DFT results

Formula  Symmetry  Theory  S_298.15 [J/(mol K)]
CaAlSiH  P3m1, no. 156  PBEsol  83.12